First-principles data

Crystal, Space group, Case, measured, Theory, Remark, Result
FeScGaAlN4, Cm, -, -, r²SCAN, -, volume 11.2 Å³ per atom
RbAg2RhF6, R-3, -, -, SevenNet-l3i5 (machine-learned potential), -, shear modulus (Hill average) 9.68 GPa; Young's modulus (Hill average) 26.65 GPa; elastic constant C11 57.53 GPa; elastic constant C12 40.67 GPa; elastic constant C13 25.02 GPa; elastic constant C33 41.26 GPa
melt-quenched amorphous Zn0.51In0.34Si0.15O1.32, -, -, -, r²SCAN with HSE06's shift, a learned potential made the glass, refractive index at 633 nm 1.967
SiO2, P6322, +0.8% strain applied along the [0001] axis, -, non-SCC DFTB (tight binding), -, lowest optical phonon at the zone centre (negative if imaginary) 22.05 cm⁻¹
L12 Ni3Si(111)/trigonal GaPO4(0001) interface, -, -, -, r²SCAN+rVV10, -, shortest distance across 1.94 Å; interface dipole -1.35 eV
Sn7GeO16, Immm, "(110) face, 4 O termination above Sn3Ge, from the bulk band edges", -, HSE06, -, surface ionization energy 9.21 eV
CuN3, I41/amd, at 4 GPa, CuN3 (I41/a) at ambient pressure: band gap 4.17 eV, HSE06, -, calculated band gap 1.90 eV
wurtzstannite Cu2ZnSnS4, -, S 2p3/2 photoelectron line, -, HSE06, -, binding energy from the valence band top 161.38 eV
CaCd3Br8, R-3m, -, -, r²SCAN+rVV10, -, electron mass (in the ab plane) 0.31 m_e; electron mass (along c) 0.35 m_e
Ti4ZrN4, I4/m, biaxially strained by -4.5% in the (001) plane, -, HSE06, "doubtful: the average over energy may be far from the value at the Fermi level itself, and can even change the other way", density of states within about 0.2 eV of the Fermi level 0.341 states/eV per atom
NiP2O7, C2, -, -, HSE06, -, calculated least direct gap 1.37 eV
ZrNb3Fe8, P-4m2, -, -, PBEsol, -, shear modulus 101 GPa; Young's modulus 262 GPa
Al2CS, I-42d, C vacancy defect, -, DD-RSH-CAM, further charges may be stable, transition level above valence band (+2/+1) 1.84 eV; transition level below conduction band (+2/+1) 1.07 eV; transition level above valence band (+1/0) 2.06 eV; transition level below conduction band (+1/0) 0.85 eV
"interstitial Cl at the SiO2/Si(001) interface, rough model", -, 1.69×10¹⁴/cm², -, HSE06, another sort of site lies lower; a lone dopant may differ; an idealized interface; this method failed its lab check, segregation energy (from the interior of Si) -2.41 eV; potential step from the dopant (rise of SiO2's bands against Si's) -0.35 eV
ScIr4Al3, P4/mmm, -, -, r²SCAN, -, mean Bader basin volume (Sc) 8.6 Å³; mean Bader basin volume (Ir) 22.7 Å³; mean Bader basin volume (Al) 4.6 Å³
CaHgO2, R-3m, -, -, r²SCAN, -, calculated band gap 2.82 eV
InPS4, I-4, at 300 K, -, r²SCAN, -, lattice thermal conductivity 3.9 W/(m K); isotopically pure lattice thermal conductivity 3.9 W/(m K); lattice thermal conductivity in 100 nm grains 2.4 W/(m K); lattice thermal diffusivity 2.7 mm²/s; isochoric heat capacity 1.42 MJ/(m³ K); heat capacity weighted anharmonic linewidth percent of frequency 1.3
Ni3Ag2Cu2, C2/m, same cell size and shape as Pd3Ag2Cu2, -, r²SCAN, -, net magnetic moment 0.26 μB per atom
ScCuGa2, Cmcm, -, -, r²SCAN, -, permittivity at 633 nm (ε1) 0.25; permittivity at 633 nm (ε2) 19
NaCdSbTe3, P21/m, -, -, r²SCAN+rVV10, -, field gradient Vzz (Sb) -7.78 ×10²¹ V/m²; field gradient's asymmetry (Sb) 0.05; quadrupole coupling size (Sb) 102 MHz; highest NQR line (Sb) 30.6 MHz
Ti4VFe, C2/m, -, -, r²SCAN + spin-orbit coupling, -, "orbital moments (spins along b, V) -0.021 μB"
In3Ga3SSe5, Cm, "+1.5% equibiaxial strain in (001), other strain components zero", -, SevenNet-0+D3(BJ) (machine-learned potential), -, "energy relative to the unstrained cell 2.333 meV/atom; mean in-plane stress, positive in tension 0.888 GPa"
TiWRe, Cmcm, -, -, r²SCAN, -, states at the Fermi level per eV per atom of its element (Ti 3d) 0.31; states at the Fermi level per eV per atom of its element (W 5d) 0.29; states at the Fermi level per eV per atom of its element (Re 5d) 0.26
C15H12CdN4O4, P-1, -, -, r²SCAN+rVV10, -, mean Bader charge (Cd) 1.36 e; mean Bader charge (C) 0.50 e; mean Bader charge (O) -1.26 e; mean Bader charge (N) -1.32 e; mean Bader charge (H) 0.12 e
α-OsP4, P21/c, -, "density 6.78 g/cm³ (r (CdP4 type), 298 K, X-ray density)", r²SCAN, -, density 6.72 g/cm³; energy above competing phases 17 meV/atom; cohesive energy 4.78 eV/atom
Cu2HgSiSeS2Te, Cm, -1.5% strain applied along the [100] axis, -, SevenNet-l3i5 (machine-learned potential), -, lowest optical phonon at the zone centre (negative if imaginary) 21.50 cm⁻¹
Th6As2P3S, C2/m, -, -, r²SCAN+rVV10, -, absorption of a small sphere in water (400 to 700 nm) 20 μm²/μm³; absorption of a small sphere in water (700 to 1350 nm) 14 μm²/μm³
Sc2N, P-3m1, -, -, AM05, -, lowest optical phonon at the zone centre (negative if imaginary) 211.4 cm⁻¹
Mn4Si7, P-4c2, -, -, HSE06, -, sizes of the largest moments within atomic spheres (Mn) 2.03 μB
Cu2GaAlTe4, I-42m, T/K = 300, -, r²SCAN+rVV10, -, frequency below which heat is carried in 100 nm grains (50%) 52 cm-1; frequency below which heat is carried in 100 nm grains (90%) 104 cm-1
Ti4SnPN2, P-6m2, -, -, r²SCAN, -, field gradient Vzz (Sn) -27.0 ×10²¹ V/m²; field gradient's asymmetry (Sn) 0.00; field gradient Vzz (P) -2.76 ×10²¹ V/m²; field gradient's asymmetry (P) 0.00; field gradient Vzz (N) -0.06 ×10²¹ V/m²; field gradient's asymmetry (N) 0.00
GdGaO2, P21/m, -, -, r²SCAN, -, formation energy -2.55 eV per atom